In the lab, GaN (P63mc) shows a band gap of 3.4 eV (wurtzite, at Γ). At the HISS level, wurtzite gallium(III) nitride shows a band gap calculated with HISS of 4.05 eV and a computed E$_{g}$^dir − E$_{g}$ (HISS) of 0.00 eV.